[r²SCAN+rVV10] K3NaPa2Te6 [C2/m]: convex hull distance ΔE_hull = 0.0 meV/atom, energy of cohesion = 3.97 eV per atom, volumetric mass density = 5.19 g/cm^3
[r²SCAN] Nd2BiO2 (neodymium bismuth oxide) [I4/mmm, #139]: wavelength of the reflectance dip = 540 nm, dip reflectance = 9 %
[HSE] alpha-lithium aluminum hexafluoride, Li monovacancy (V(Li)), site 4a at 0.13 0.65 0.49 (remark: further charges may be stable): acceptor ionization energy (0/1-) = 0.93 eV, Ec − ε(0/1-) = 9.77 eV
[HSE] BaSrAsH [P6_3mc, #186]: computed energy gap = 2.46 eV
[r²SCAN] CuNi4S8 (copper nickel sulfide) [F-43m, #216]: formation energy = -0.38 eV per atom
[r²SCAN] Ga2V5S8 (gallium vanadium sulfide) [P1, #1]: mean atomic volume = 17.9 Å3/atom
[r²SCAN] Na2CrHf2S6 [C2/m]: zz component of the Na electric-field-gradient tensor in its principal axis system = -0.35 ×10²¹ V/m², asymmetry parameter η of the Na EFG tensor = 0.10, Na NQCC (absolute value) = 0.876 MHz, highest-frequency Na NQR line = 0.439 MHz, zz component of the Cr electric-field-gradient tensor in its principal axis system = 6.74 ×10²¹ V/m², asymmetry parameter η of the Cr EFG tensor = 0.30
[r²SCAN] Mo3Mn3Si2 (molybdenum manganese silicide) [R32, #155]: zz component of the Mo electric-field-gradient tensor in its principal axis system = 3.90 ×10²¹ V/m², asymmetry parameter η of the Mo EFG tensor = 0.24, Mo NQCC (absolute value) = 2.07 MHz, highest-frequency Mo NQR line = 0.615 MHz, zz component of the Mn electric-field-gradient tensor in its principal axis system = -2.09 ×10²¹ V/m², asymmetry parameter η of the Mn EFG tensor = 0.60
[r²SCAN+rVV10] Bi2Se2S [R3m, #160]: conduction-band density-of-states effective mass = 0.32 m₀, effective density of states for electrons at T = 300 K = 4.6e+18 per cm³, CB1–CB2 separation = 0.98 eV, hole effective mass = 0.68 m₀, density of states effective mass of holes = 0.75 m₀, NV (300 K) = 1.6e+19 per cm³
[r²SCAN, for the best-conducting or the mean polarisation] ZnAl5As6 (zinc aluminum arsenide) [P31m, #157] (remark: above a zero of ε1 at 0.77 eV that is too damped to count): lowest plasmon energy ħω_p (highest-conductivity or averaged polarization) = 16.19 eV
[r²SCAN] Ge2ON2 [Cmc21]: G-modulus = 62.3 GPa, E-modulus = 131 GPa, Poisson's ratio (μ) = 0.05, volumetric mass density = 4.81 g/cm^3, bulk modulus of elasticity = 31.6 GPa, universal anisotropy factor AU = 2.9
[r²SCAN+rVV10] Cs5AsP4S12 [P4_2/m, #84]: zz component of the As electric-field-gradient tensor in its principal axis system = 2.76 ×10²¹ V/m², asymmetry parameter η of the As EFG tensor = 0.68, As NQCC (absolute value) = 20.7 MHz, highest-frequency As NQR line = 11.1 MHz